Calculated properties

YLaCa<sub>2</sub>Se<sub>4</sub> (space group P2/m, #10) by r²SCAN+rVV10 -> elastic tensor component C<sub>44</sub> 56.3 GPa, elastic tensor component C<sub>55</sub> 55.6 GPa, elastic tensor component C<sub>66</sub> 41.9 GPa, elastic tensor component C<sub>15</sub> -21.2 GPa, elastic tensor component C<sub>25</sub> 21.8 GPa, elastic tensor component C<sub>35</sub> 0.4 GPa
antiperovskite Sr<sub>3</sub>GeO (space group Pnma, #62) by r²SCAN+rVV10 -> m*<sub>DOS</sub> (electrons) 0.29 m0, CB effective density of states at 300 K 3.8e+18 cm⁻³, CB1–CB2 separation 0.00 eV, m<sub>h</sub>* 0.27 m0, m*<sub>DOS</sub>,h 0.43 m0, effective DOS N<sub>v</sub> (T = 300 K) 7.1e+18 cm⁻³
disodium hexahydroxoplatinate (space group P-3, #147) by DFT-HSE06 -> calculated band gap 4.48 eV
CeIrAlH2 (space group P63/mmc) by DFT-r2SCAN -> interband contribution to ε<sub>2</sub> at 0.5 eV 48, interband contribution to ε<sub>2</sub> at 0.75 eV 27, interband contribution to ε<sub>2</sub> at 1 eV 19, interband contribution to ε<sub>2</sub> at 1.25 eV 15, interband contribution to ε<sub>2</sub> at 1.5 eV 13, interband contribution to ε<sub>2</sub> at 2 eV 9.9